According to DFT (PBE), PtNiGe2 (space group Pmc21) has a conventional cell volume (Z = 2) of 122.1 Å³.